Simulation summary

According to r²SCAN, Ti2PbBaO6 (space group Pmm2, orthorhombic) has a volume of the conventional unit cell (Z = 1) of 127.8 Å³.

At the GGA-PBE level, NbCu3S4 (space group P-42m, tetragonal) shows a volume of the conventional unit cell (Z = 1) of 156.3 Å³ and a volume per atom of 19.54 Å³.

At the GGA-PBEsol level, TaScSr2O6 (space group P4/mmm, tetragonal) shows a volume of the conventional unit cell of 131.5 Å³ and a number of formula units Z of 1.

At the GGA-PBEsol level, Ge4TeS3Se4 (space group P3m1, trigonal) shows a volume of the conventional unit cell (12 atoms) of 266.1 Å³.

According to PET-MAD-S 1.6 (machine-learned potential), AgHg2InSe4 (space group I-42m) has a volume of the conventional unit cell of 461.7 Å³ and a number of formula units Z of 2.

At the r²SCAN level, alpha-AlTi3C2 shows a volume of the conventional unit cell of 152.0 Å³ and a number of formula units Z of 2.

At the GGA-PBEsol level, AlCoPtTi (space group P4mm, tetragonal) shows a volume of the conventional unit cell (4 atoms) of 54.26 Å³ and a volume per atom of 13.56 Å³.

According to TM, ordered W0.5Mo0.5N (space group P-6m2, hexagonal) has a volume of the conventional unit cell (4 atoms) of 40.76 Å³.

At the r²SCAN level, MnPtCaSi2 (space group I-4m2, tetragonal) shows a volume of the conventional unit cell (10 atoms) of 172.4 Å³ and a volume per atom of 17.24 Å³.

At the MACE-MPA-0 (machine-learned potential) level, InNiFeNb (space group Imm2, orthorhombic) shows a volume of the conventional unit cell (8 atoms) of 118.6 Å³.

At the GGA-PBEsol level, In2GaPAs2 (space group Immm) shows a volume of the conventional unit cell (Z = 2) of 247.6 Å³.

According to GGA-PBEsol, ZrRuIrSi2 (space group I-4m2) has a volume of the conventional unit cell (Z = 2) of 153.0 Å³.